With r2SCAN+rVV10, we obtain for C12H6Cl4 (C2/c) an electron band mass of 1.90 m₀.

Calculations on LaUSe4 (C2/m) with r2SCAN+rVV10 yield a convex hull distance ΔE_hull of 151 meV atom⁻¹, an E_coh of 5.16 eV atom⁻¹, a ρ_calc of 6.14 g/cc and a ΔHf (incl. SOC) of -1.668 eV atom⁻¹.

Calculations on HfTiMo4 (F-43m) with r²SCAN yield an ωp of 5.06 eV, a vF,rms of 5.88 ×10⁵ m/s and a product of resistivity and mean free path of 12.1 ×10⁻¹⁶ Ω m².

With HSE06+SOC, we obtain for electrons in HgCrO4 (Cmcm) a thermopower at 600 K for a doping level of 1e+18 cm⁻³ of -681 μV/K, a thermopower at 600 K for a doping level of 1e+19 cm⁻³ of -483 μV/K, a thermopower at 600 K for a doping level of 1e+20 cm⁻³ of -288 μV/K and a thermopower at 600 K for a doping level of 1e+21 cm⁻³ of -119 μV/K.

Calculations on BiSnSbO6 (P-31c) with r²SCAN yield an absolute value of the nuclear quadrupole coupling constant of oxygen of 5.78 MHz and a highest nuclear quadrupole resonance frequency of oxygen of 1.67 MHz.

Calculations on Pt vacancy in PtTeSe4 (C2/m) (in the growth that favours it most) with r2SCAN+rVV10 with HSE06 band edges (remark: further charges may be stable) yield an E_form (EF at midgap) of 0.56 eV.

Calculations on the (101) γ-CuTi-type ZrAg surface (outermost layer Zr, subsurface Ag) with r²SCAN yield a vertical relaxation of surface zirconium (negative towards the centre of the slab) of -0.28 Å.

With r2SCAN+rVV10, we obtain for indium telluride (In3Te2) (R-3m) a plasma energy along the a direction of 4.90 eV, an ωp,b of 4.90 eV, a plasma frequency along the c axis of 3.53 eV and a largest principal value of the plasma frequency tensor of 4.90 eV.

With HSE, we obtain for BaZnPF (P4/nmm) a ΔHf of -2.03 eV atom⁻¹.

Calculations on the Ti-Rh-Zn compound Ti2Rh2Zn3 (C2/m) with r²SCAN yield a Vzz at the Ti nucleus of 3.14 ×10²¹ V/m², an EFG asymmetry parameter η at the Ti site of 0.08, an absolute value of the nuclear quadrupole coupling constant of titanium of 18.8 MHz, a highest nuclear quadrupole resonance frequency of titanium of 4.02 MHz, a Vzz at the Rh nucleus of 5.22 ×10²¹ V/m² and an EFG asymmetry parameter η at the Rh site of 0.26.

Calculations on Sc3CSeF (P2_1/m) with r²SCAN yield an average Sc Bader charge of 1.52 e, an average C Bader charge of -2.26 e, an average Se Bader charge of -1.46 e and an average F Bader charge of -0.84 e.

With r²SCAN, we obtain for barium bismuth aluminum oxide (Ba2BiAlO6) (Fm-3m) a G-modulus of 93.6 GPa, a Young's modulus of 231 GPa, a Poisson's ratio σ of 0.24, a ρ_calc of 7.50 g/cc, a B of 146 GPa and a universal anisotropy of 0.35.

With r²SCAN, we obtain for rubidium uranium niobium oxide (RbUNbO6) (Imma) a Vzz at the Rb nucleus of -0.73 ×10²¹ V/m², an EFG asymmetry parameter η at the Rb site of 0.38, an absolute value of the nuclear quadrupole coupling constant of rubidium of 2.35 MHz, a highest nuclear quadrupole resonance frequency of rubidium of 1.20 MHz, a Vzz at the U nucleus of 8.35 ×10²¹ V/m² and an EFG asymmetry parameter η at the U site of 0.28.

With r²SCAN, we obtain for the Nb-Pd-Pt compound Nb5Pd4Pt (P4/mmm) a Nb 4d partial density of states at the Fermi level per eV per Nb atom of 0.97, a Pd 4d partial density of states at the Fermi level per eV per Pd atom of 0.31 and a Pt 5d partial density of states at the Fermi level per eV per Pt atom of 0.38.

Calculations on the La-Fe-Co-Sn compound La6FeCoSn2 (I4mm) with SevenNet-l3i5 (machine-learned potential) (remark: doubtful) yield a compression modulus of 55 GPa.

Calculations on interstitial Si in γ-Si3N4 (Fd-3m) (in the growth that favours it most) with r2SCAN with HSE06 band edges yield a ΔEf(q = +4) with the Fermi energy at the VBM of -1.49 eV, a ΔEf(q = +2) with the Fermi energy at the VBM of 3.12 eV, a ΔEf(q = +1) with the Fermi energy at the VBM of 7.20 eV, a ΔEf(q = 0) with the Fermi energy at the VBM of 10.87 eV and a ΔEf(q = -1) with the Fermi energy at the VBM of 15.59 eV.

With r²SCAN, we obtain for FeNi3 (P63/mmc) a normalized volume derivative of the magnetic moment, (V/M)(dM/dV) of 0.44 and a B of 212 GPa.

With r²SCAN, we obtain for vanadium chromium aluminum carbide (VCr3Al2C2) (P3m1) a net magnetization of 0.00 μB/atom.

Calculations on Tb on Cu's site in Cu3GaAl2Se6 (C2) (site 2a at 0 0 0, in the growth that favours it most) with r2SCAN with HSE06 band edges (remark: further charges may be stable) yield an E_form (EF at midgap) of 2.77 eV.

With r²SCAN, we obtain for niobium manganese silicide (Nb2MnSi3) (P6_3/mmc) an interband imaginary permittivity ε″ at 0.5 eV of 67, an interband imaginary permittivity ε″ at 0.75 eV of 47, an interband imaginary permittivity ε″ at 1 eV of 33, an interband imaginary permittivity ε″ at 1.25 eV of 28, an interband imaginary permittivity ε″ at 1.5 eV of 26 and an interband imaginary permittivity ε″ at 2 eV of 24.

Calculations on RuHCl6 (C2/m) with r2SCAN+rVV10 shifted to the HSE06 gap yield a zero-frequency electronic refractive index of 2.52, a high-frequency dielectric constant of 6.37, a real refractive index (589 nm) of 3.48, a long-wavelength birefringence of 0.453, a Δn at 589 nm of 1.463 and a direct absorption edge (α = 1 μm⁻¹) of 1.69 eV.

With HSE06+SOC, we obtain for In0.4375Al0.5625P/GaAs0.75P0.25 on GaAs(001) a VBM of the first layer relative to the second layer of -0.733 eV, a calculated bandgap of the first layer of 2.18 eV and a calculated bandgap of the second layer of 1.51 eV.

With BEEF-vdW, we obtain for HRhS2 (Pmn2_1) (+2% equibiaxial strain in (010), other strain components zero) (remark: without LO-TO splitting) a highest phonon wavenumber at q = 0 (without LO–TO splitting) of 2581 cm⁻¹.

Calculations on barium strontium telluride (BaSr2Te3) (P-3m1) with r2SCAN+rVV10 and r2SCAN yield an electron Fröhlich coupling constant of 1.52, a polaron binding energy for electrons of 30 meV, an e⁻ polaron eff. mass of 0.50 m₀, a Frohlich coupling strength for holes of 1.72, a polaronic binding energy of a hole of 34 meV and a hole polaron effective mass of 0.74 m₀.